{"formula": "ZrTiSnS6", "sg": "R3", "xc": "PET-MAD-S 1.6+D3(BJ) (machine-learned potential)", "volume of the conventional unit cell (hexagonal axes) [Å³]": 587.1, "number of atoms in the cell": 27}
{"formula": "Li3Mg3Cu", "sg": "R3m", "xc": "r2SCAN", "volume of the conventional unit cell (hexagonal axes, 21 atoms) [Å³]": 383.0}
{"formula": "2H-WSSe", "xc": "LDA", "volume of the conventional unit cell [Å³]": 109.1, "number of formula units Z": 2}
{"formula": "Cu4Mg2SiGeSe3S5", "sg": "Cm", "xc": "r2SCAN", "volume of the conventional unit cell [Å³]": 641.6, "number of formula units Z": 2}
{"formula": "ZrGeO4", "sg": "P4/nbm", "xc": "PBEsol", "volume of the conventional unit cell [Å³]": 123.1, "number of atoms in the cell": 12}
{"formula": "LuBiO4", "sg": "P2/c", "xc": "r2SCAN", "volume of the conventional unit cell (Z = 2) [Å³]": 151.5, "volume per atom [Å³]": 12.62}
{"formula": "ZrTi2N", "sg": "Cmmm", "xc": "r2SCAN", "volume of the conventional unit cell (Z = 2) [Å³]": 121.1}
{"formula": "CaNi5As2", "sg": "Immm", "xc": "r2SCAN", "volume of the conventional unit cell [Å³]": 222.6, "number of atoms in the cell": 16}
{"formula": "BBi", "sg": "P-1", "xc": "r2SCAN+rVV10", "volume of the conventional unit cell [Å³]": 1580, "number of formula units Z": 36}
{"formula": "Ti2PtPdSi2", "sg": "Pmn2_1", "xc": "PET-OMat-S (machine-learned potential)", "volume of the conventional unit cell (12 atoms) [Å³]": 179.4}
{"formula": "NbTiV2Si4", "sg": "Pmmm", "xc": "PBEsol", "volume of the conventional unit cell (8 atoms) [Å³]": 109.5}
{"formula": "K2CdGeS4", "sg": "I-42m", "xc": "r2SCAN+rVV10", "volume of the conventional unit cell (Z = 2) [Å³]": 382.7, "volume per atom [Å³]": 23.92}
{"formula": "Sr2CaTeO6", "sg": "R-3", "xc": "r2SCAN", "volume of the conventional unit cell (hexagonal axes) [Å³]": 418.5, "number of atoms in the cell": 30, "volume per atom [Å³]": 13.95}
{"formula": "WMoO6", "sg": "Amm2", "xc": "r2SCAN", "volume of the conventional unit cell [Å³]": 225.6, "number of formula units Z": 2}
{"formula": "Ba2TiSi2O8", "sg": "P4bm", "xc": "PBEsol", "volume of the conventional unit cell (26 atoms) [Å³]": 376.7, "volume per atom [Å³]": 14.49}
{"formula": "AlIn3Ga2Te6", "sg": "Cm", "xc": "PET-OMat-S (machine-learned potential)", "volume of the conventional unit cell (Z = 2) [Å³]": 689.8}
{"formula": "NiCu", "sg": "Pm-3m", "xc": "PET-OMat-S (machine-learned potential)", "volume of the conventional unit cell [Å³]": 22.48, "number of formula units Z": 1, "volume per atom [Å³]": 11.24}
{"formula": "Cd4Hg3S6Se", "sg": "R3m", "xc": "PET-MAD-S 1.6+D3(BJ) (machine-learned potential)", "volume of the conventional unit cell (hexagonal axes, Z = 3) [Å³]": 1082}
{"formula": "Co3Al3Si", "sg": "R-3m", "xc": "r2SCAN", "volume of the conventional unit cell (hexagonal axes) [Å³]": 260.4, "number of atoms in the cell": 21}
{"formula": "Pt4NiCu5", "sg": "C2/m", "xc": "BEEF-vdW", "volume of the conventional unit cell (20 atoms) [Å³]": 274.9, "volume per atom [Å³]": 13.74}
{"formula": "Sr2GdO4", "sg": "Pbam", "xc": "SevenNet-0 (machine-learned potential)", "volume of the conventional unit cell [Å³]": 232.3, "number of formula units Z": 2}
{"formula": "Mo4ReS6Te4", "sg": "R3m", "xc": "r2SCAN+D3(BJ)", "volume of the conventional unit cell (hexagonal axes) [Å³]": 922.4, "number of atoms in the cell": 45, "volume per atom [Å³]": 20.50}
{"formula": "W3GeSi5", "sg": "Imm2", "xc": "SevenNet-0 (machine-learned potential)", "volume of the conventional unit cell [Å³]": 251.3, "number of formula units Z": 2, "volume per atom [Å³]": 13.96}
{"formula": "RuRhAl2", "sg": "Fm-3m", "xc": "MACE-MPA-0 (machine-learned potential)", "volume of the conventional unit cell (16 atoms) [Å³]": 216.1, "volume per atom [Å³]": 13.51}
{"formula": "Ag5Hg4P8Cl5", "sg": "C2/m", "xc": "r2SCAN+rVV10", "volume of the conventional unit cell [Å³]": 959.6, "number of formula units Z": 2}
{"formula": "Mg4SeTe3", "sg": "P3m1", "xc": "PBE", "volume of the conventional unit cell [Å³]": 259.6, "number of formula units Z": 1}
{"formula": "CsSrBr3", "sg": "Imma", "xc": "HSEsol", "volume of the conventional unit cell [Å³]": 799.6, "number of atoms in the cell": 20}
{"formula": "cubic SrZrO3", "xc": "rigid-ion Morse (force field)", "volume of the conventional unit cell [Å³]": 71.92, "number of formula units Z": 1, "volume per atom [Å³]": 14.38}
{"formula": "CsAuF6", "sg": "R-3", "xc": "HSE06", "volume of the conventional unit cell (hexagonal axes, Z = 3) [Å³]": 465.8, "volume per atom [Å³]": 19.41}
{"formula": "Cs2HfF6", "sg": "Fm-3m", "xc": "PBE0", "volume of the conventional unit cell [Å³]": 833.0, "number of formula units Z": 4, "volume per atom [Å³]": 23.14}
{"formula": "In2GaP3", "sg": "P3m1", "xc": "PBEsol", "volume of the conventional unit cell [Å³]": 141.6, "number of atoms in the cell": 6}
{"formula": "BaMo3Te3", "sg": "P6_3/m", "xc": "HSE06", "volume of the conventional unit cell [Å³]": 365.1, "number of atoms in the cell": 14}